DFT results

Sc4InGa2AlN8 (Cm) was studied in DFT-PBEsol, where its unit cell volume (32 atoms) equals 339.2 Å³.

Within HSE12, FeRuRhGe (F-43m) is found to have a conventional cell volume of 212.8 Å³ and a number of atoms in the cell of 16.

Cu2GaAlS4 (I-42m) was studied in r²SCAN+D3(BJ)-ATM, where its unit cell volume equals 291.7 Å³ and its number of atoms in the cell equals 16.

Within DFT-r2SCAN, LiCuGe (Cmcm) is found to have a volume of the conventional unit cell of 339.8 Å³ and a number of formula units Z of 8.

Within MACE-MPA-0 (machine-learned potential), HfZrTi2S8 (Pm) is found to have a unit cell volume (12 atoms) of 231.4 Å³.

CuScSeTe (R3m) was studied in DFT (LDA), where its conventional cell volume (hexagonal axes) equals 305.7 Å³ and its number of atoms in the cell equals 12.

LaAsTe (Pnma) was studied in DFT-r2SCAN, where its cell volume (12 atoms) equals 347.0 Å³ and its volume per atom equals 28.92 Å³.

Within DFT-r2SCAN, LaMgSi (I4/mmm) is found to have a volume of the conventional unit cell (12 atoms) of 298.3 Å³.

Mn2Al3Si3O11(OH)3 (P2_1/m) was studied in HSEsol, where its cell volume equals 444.5 Å³, its number of formula units Z equals 2 and its volume per atom equals 8.890 Å³.

Within DFT-PBEsol, MoPt4 (I4/m) is found to have a volume of the conventional unit cell of 149.3 Å³ and a number of formula units Z of 2.

Within r²SCAN+rVV10, IrWO5 (Cc) is found to have a volume of the unit cell of 1583 Å³ and a number of formula units Z of 20.

wurtzite InN (P63mc) was studied in CHGNet 0.3.0 (machine-learned potential), where its volume of the unit cell equals 64.35 Å³ and its number of atoms in the cell equals 4.

Within PET-OMAD-S (machine-learned potential), In3Te (R-3m) is found to have a cell volume V (hexagonal axes) of 342.5 Å³ and a number of formula units Z of 3.

Within MACE-MPA-0 (machine-learned potential), Cu2InAlO4 (P-3m1) is found to have a cell volume V (8 atoms) of 98.16 Å³.

Ir2S7 (P2_1/m) was studied in r²SCAN+rVV10, where its volume of the conventional unit cell equals 351.9 Å³ and its number of formula units Z equals 2.

NiIrSi (Pnma) was studied in OFR2, where its cell volume V equals 144.4 Å³ and its number of formula units Z equals 4.

Within DFT-r2SCAN, AgLaOS (P4/nmm) is found to have a unit cell volume of 150.6 Å³ and a number of atoms in the cell of 8.

YCd4PO4 (P4/mmm) was studied in DFT (LDA), where its unit cell volume (Z = 1) equals 158.1 Å³ and its volume per atom equals 15.81 Å³.

Within DFT-PBE, TaNbCN (P3m1) is found to have a volume of the conventional unit cell of 44.96 Å³ and a number of formula units Z of 1.

Within WC, palladium (Fm-3m) is found to have a volume of the conventional unit cell of 58.62 Å³ and a number of atoms in the cell of 4.

Within rev-vdW-DF2, Ta3Te (P4/nmm) is found to have a volume of the unit cell (8 atoms) of 165.0 Å³ and a volume per atom of 20.63 Å³.

Within DFT-PBEsol, Ga2SnTe (I-42d) is found to have a cell volume V (Z = 4) of 473.1 Å³.

CsRbMo3Tc3Sb3Se3 (P2_1/m) was studied in DFT (LDA), where its cell volume (28 atoms) equals 692.7 Å³.

InGa3Al3P7 (Cm) was studied in DFT-PBEsol, where its unit cell volume equals 586.4 Å³ and its number of formula units Z equals 2.

Within rSCAN, CaAuSb (P63mc) is found to have a volume of the unit cell of 151.4 Å³ and a number of formula units Z of 2.

Within DFT-r2SCAN, AgScGeO4 (I-4) is found to have a volume of the conventional unit cell (Z = 2) of 228.0 Å³ and a volume per atom of 16.29 Å³.

Within DFT-HSE06, MgSn2S3 (Immm) is found to have a cell volume (12 atoms) of 269.6 Å³ and a volume per atom of 22.46 Å³.

Within DFT (LDA), In3BP4 (Pmm2) is found to have a cell volume (8 atoms) of 166.7 Å³ and a volume per atom of 20.84 Å³.

Zr2WMo3 (R-3m) was studied in TM, where its cell volume (hexagonal axes) equals 327.7 Å³, its number of formula units Z equals 3 and its volume per atom equals 18.21 Å³.

carbon dioxide (Pnma) was studied in SevenNet-0+D3(BJ) (machine-learned potential), where its cell volume V (Z = 4) equals 165.3 Å³.

Cu2HgTiS4 (I-42m) was studied in DFT (LDA), where its unit cell volume (16 atoms) equals 304.8 Å³.

Within rev-vdW-DF2, TeSe2 (R-3m) is found to have a unit cell volume (hexagonal axes) of 251.0 Å³ and a number of atoms in the cell of 9.